DFT results

cadmium zinc oxide CdZnO2 in P-6m2 / DFT (r2SCAN) / conventional cell volume (4 atoms): 54.10 Å³
Hf2TaC3 in P-3m1 / PET-OMAD-S (machine-learned potential) / unit-cell volume (Z = 1): 70.41 Å³ / volume per atom: 11.73 Å³
cesium cadmium selenide Cs2CdSe2 in Ibam / r2SCAN+D3(BJ)-ATM / cell volume (Z = 4): 765.4 Å³
SrCeO3 in P3m1 / MACE-MPA-0 (machine-learned potential) / unit cell volume (Z = 1): 78.58 Å³
sodium barium nitride Na3Ba2N in P-3m1 / DFT (r2SCAN) / unit-cell volume (6 atoms): 223.5 Å³
wurtzite indium(III) arsenide / SevenNet-l3i5 (machine-learned potential) / cell volume V: 118.2 Å³ / number of formula units Z: 2 / volume per atom: 29.55 Å³
calcium thorium fluoride CaThF6 in P-6m2 / r2SCAN0 / volume of the unit cell: 102.2 Å³ / number of formula units Z: 1
K2ZrWO6 in Fm-3m / MS-B86bl / volume of the conventional unit cell (40 atoms): 537.8 Å³
calcium silver tantalum oxide CaAg3Ta11O30 in R3 / DFT (r2SCAN) / unit cell volume (hexagonal axes): 1669 Å³ / number of atoms in the cell: 135 / volume per atom: 12.36 Å³
AlBr3·6H2O in R-3c / r2SCAN+rVV10 / unit cell volume (hexagonal axes): 1544 Å³ / number of atoms in the cell: 132 / volume per atom: 11.70 Å³
Re2WNi12 in I4/m / DFT-PBEsol / cell volume (30 atoms): 334.3 Å³
barium tin germanide Ba2SnGe in Amm2 / DFT (r2SCAN) / unit cell volume (8 atoms): 292.7 Å³
2H-germanium / DFT (r2SCAN) / unit cell volume (4 atoms): 91.30 Å³ / volume per atom: 22.82 Å³
Mn2Cl3 in F-43m / DFT (r2SCAN) / unit cell volume (Z = 8): 1065 Å³
intermetallic Mn2FeCo9 in P4/mmm / MEAM (force field) / unit-cell volume (12 atoms): 134.6 Å³
cesium indium telluride CsInTe2 in C2/c / rev-vdW-DF2 / volume of the unit cell: 2769 Å³ / number of formula units Z: 16